First-principles data

MgMnN<sub>2</sub> (R-3m) by r²SCAN -> 11 component of the elastic stiffness tensor in Voigt notation 469 GPa, 12 component of the elastic stiffness tensor in Voigt notation 99.1 GPa, 13 component of the elastic stiffness tensor in Voigt notation 95.4 GPa, 33 component of the elastic stiffness tensor in Voigt notation 447 GPa, 44 component of the elastic stiffness tensor in Voigt notation 159 GPa, 14 component of the elastic stiffness tensor in Voigt notation 5.8 GPa
C<sub>16</sub>H<sub>12</sub>CoN<sub>8</sub> (P-1) by r²SCAN+rVV10 and HSE06 -> total (electronic + ionic) dielectric constant 4
AgMnO<sub>2</sub> (C2/m) by r²SCAN+U -> m<sub>e</sub>* at 2° from c 0.87 mₑ, electron mass parallel to the b-axis 0.88 mₑ, electron eff. mass (2° off the (100) normal) 1.5 mₑ
AgLi<sub>2</sub>O<sub>7</sub>P<sub>2</sub> (C2/c) by r²SCAN shifted to the HSE06 gap -> computed energy difference ΔE (absorption onset minus band gap) 0.05 eV, direct absorption onset at α = 10 μm⁻¹ 2.46 eV, α<sub>dir</sub>(589 nm) 0.00 per μm, η<sub>max</sub> of an ideal 0.5 μm thick solar cell (direct transitions only) 5.3 %
V2Te3Se (C2/m) by r²SCAN+rVV10 -> nearest-neighbour V–Se distance 2.46 Å, nearest-neighbour V–Te distance 2.66 Å
Hf2N2S (P63/mmc), at 600 K by r²SCAN -> intragranular κ<sub>lat</sub> along the a axis (grain size 100 nm) 7.8 W/m·K, lattice thermal conductivity along the b axis within a single 100 nm grain 7.8 W/m·K, intragranular κ<sub>lat</sub> along the c axis (grain size 100 nm) 3.1 W/m·K
carlinite (dithallium sulfide) by r²SCAN+rVV10 -> electron effective mass m<sub>n</sub>* (density of states) 3.6 mₑ, CB effective density of states at room temperature 1.7e+20 cm⁻³, E<sub>CB2</sub> − E<sub>CB1</sub> 0.01 eV, effective mass of a hole (m*<sub>h</sub>) 1.6 mₑ, density of states effective mass of holes 1.4 mₑ, N<sub>v</sub> at room temperature 4e+19 cm⁻³
CrSbO4 (Cmmm) by r²SCAN+U -> shear modulus 119 GPa, Young's modulus of elasticity 303 GPa, ν 0.27, crystallographic density D<sub>x</sub> 6.09 g cm⁻³, bulk modulus 218 GPa, universal anisotropy index (5G_V/G<sub>R</sub> + K<sub>V</sub>/K<sub>R</sub> − 6) 1.5
Ge<sub>2</sub>La<sub>6</sub>SbSe<sub>3</sub> (C2/m) by r²SCAN+rVV10 -> selenium 4p band centre (filled states only, Fermi level at zero) -3.90 eV
Mg<sub>3</sub>N<sub>6</sub>TiZr<sub>2</sub> (C2/m), p-type transport by HSE06+SOC -> Seebeck coefficient at room temperature and a carrier concentration of 1e+18 cm⁻³ 522 μV/K, Seebeck coefficient at room temperature and a carrier concentration of 1e+19 cm⁻³ 331 μV/K, Seebeck coefficient at room temperature and a carrier concentration of 1e+20 cm⁻³ 179 μV/K, Seebeck coefficient at room temperature and a carrier concentration of 1e+21 cm⁻³ 74 μV/K
InScTe<sub>2</sub> (R-3m), (10-10) face, 10.8 Å thick film by PET-MAD-S 1.6 (machine-learned potential) -> specific surface energy 0.6 J/m^2
bilayer with ScOBr on top of GeSe by HSE06 with r²SCAN's spin-orbit shift -> computed energy gap of GeSe 1.82 eV, computed energy gap of ScOBr 4.83 eV
Ca<sub>2</sub>O<sub>6</sub>TiW (P2<sub>1</sub>/c) by HSE -> high-frequency dielectric constant 8.03, refractive index 2.83, birefringence 0.164, below-gap reflectance 0.229, electronic contribution to the polarizability 19.4 Å³ per formula unit
Ag<sub>2</sub>FeS<sub>4</sub>V (Amm2), constrained to the Ag<sub>2</sub>FeSnS<sub>4</sub> lattice by TM -> highest spin moment of any atom 3.373 μB
Ag2HgI4 (P-42m) by r²SCAN+rVV10 -> V<sub>zz</sub>(Ag) -0.89 ×10²¹ V/m², V<sub>zz</sub>(I) 31.8 ×10²¹ V/m², asymmetry parameter η of the I EFG tensor 0.70, magnitude of e²qQ/h at the I site 529 MHz, highest I NQR frequency 147 MHz
monoclinic aluminum orthoniobate by r²SCAN -> magnitude of e²qQ/h at the Nb site 14.6 MHz, highest Nb NQR frequency 2.32 MHz
AsCdPSi (Cc), indium-on-cadmium substitution (In<sub>Cd</sub>), at the defect's most favorable μ limit by r²SCAN with HSE06 band edges -> E<sub>f</sub>(q = +1, E<sub>F</sub> = E<sub>VBM</sub>) -0.53 eV, E<sub>f</sub>(q = 0, E<sub>F</sub> = E<sub>VBM</sub>) 1.26 eV, E<sub>f</sub>(q = -1, E<sub>F</sub> = E<sub>VBM</sub>) 3.39 eV
GeNb<sub>8</sub> (Fmmm) by r²SCAN -> V<sub>zz</sub>(Ge) -1.93 ×10²¹ V/m², asymmetry parameter η of the Ge EFG tensor 0.58, magnitude of e²qQ/h at the Ge site 9.17 MHz, highest Ge NQR frequency 1.49 MHz
Al<sub>20</sub>ThV<sub>2</sub> (Fd-3m) by r²SCAN (remark: metallic, and in good metals electrons carry most of the heat) -> bulk/shear modulus ratio 1.44, longitudinal speed of sound 7.21 km/s, transverse speed of sound 4.33 km/s, average acoustic velocity 4.79 km/s, Debye temperature T<sub>D</sub> 561 K, minimum lattice thermal conductivity κ<sub>min</sub> 1.4 W/m·K
BaO<sub>11</sub>V<sub>6</sub> (P6<sub>3</sub>/mmc) by r²SCAN+D3 -> compression modulus 208 GPa
Sb3O4F (P21/c), electrons by HSE06+SOC -> Seebeck coefficient at 900 K and a carrier concentration of 1e+18 cm⁻³ -715 μV/K, Seebeck coefficient at 900 K and a carrier concentration of 1e+19 cm⁻³ -517 μV/K, Seebeck coefficient at 900 K and a carrier concentration of 1e+20 cm⁻³ -321 μV/K, Seebeck coefficient at 900 K and a carrier concentration of 1e+21 cm⁻³ -145 μV/K
chalcopyrite copper gallium ditelluride (I-42d), [100] axis strained uniaxially by +3% by GGA-PBEsol -> strain energy 3.537 meV per atom, uniaxial stress σ (positive in tension) 1.469 GPa
CaHf<sub>5</sub>N<sub>6</sub> (C2/m) by r²SCAN -> CIELAB lightness 94, CIELAB a* -10, CIELAB b* 31, C* (CIELAB color) 33
O<sub>7</sub>Sn<sub>4</sub> (P2<sub>1</sub>/c) by HSE -> computed minimum vertical gap between the valence and conduction bands 1.44 eV
Na<sub>4</sub>Np<sub>3</sub>PaSe<sub>8</sub> (R-3m) by r²SCAN+rVV10 -> E above hull 14 meV per atom, atomisation energy per atom 4.65 eV atom⁻¹, crystallographic density D<sub>x</sub> 6.60 g cm⁻³, heat of formation with spin-orbit effects included -1.630 eV atom⁻¹
Ba2Sb2O7 (Imma) by r²SCAN -> 5p orbital population per Ba atom (occupied states) 5.9, occupied Ba 5p band centre relative to the VBM -10.24 eV, 5s orbital population per Sb atom (occupied states) 0.7, occupied Sb 5s band centre relative to the VBM -7.95 eV, 5p orbital population per Sb atom (occupied states) 1.1, occupied Sb 5p band centre relative to the VBM -4.52 eV
In<sub>2</sub>NiO<sub>6</sub>Ti (R3) by r²SCAN+U -> mean local plus induced spin moment per Ni atom 2 μB
LiSnTm (P6<sub>3</sub>mc) by r²SCAN -> 5d orbital population per Tm atom (occupied states) 2.0, thulium 5d band centre (filled states only, Fermi level at zero) -1.97 eV, 5s orbital population per Sn atom (occupied states) 1.4, tin 5s band centre (filled states only, Fermi level at zero) -7.39 eV, 5p orbital population per Sn atom (occupied states) 3.5, tin 5p band centre (filled states only, Fermi level at zero) -1.94 eV
Li<sub>2</sub>MnO<sub>14</sub>P<sub>4</sub>V (P1) by r²SCAN+U -> Mn magnetic moment 3.38 μB, V magnetic moment 1.53 μB
Cu<sub>2</sub>Ga<sub>9</sub>Sc<sub>3</sub> (Immm) by r²SCAN -> absorptive part of the interband relative permittivity at 0.5 eV 74, absorptive part of the interband relative permittivity at 0.75 eV 41, absorptive part of the interband relative permittivity at 1 eV 40, absorptive part of the interband relative permittivity at 1.25 eV 36, absorptive part of the interband relative permittivity at 1.5 eV 31, absorptive part of the interband relative permittivity at 2 eV 34
CrNi<sub>5</sub> (P-62m) by r²SCAN -> shear modulus 87.6 GPa, Young's modulus of elasticity 230 GPa, ν 0.31, crystallographic density D<sub>x</sub> 8.77 g cm⁻³, bulk modulus 205 GPa, universal anisotropy index (5G_V/G<sub>R</sub> + K<sub>V</sub>/K<sub>R</sub> − 6) 0.33
BaCuAl (Pnma) by r²SCAN -> spectral width of the hyperbolic regime 0.00 eV, mean imaginary dielectric constant ε₂ due to interband transitions at wavelengths of 800 to 2500 nm 36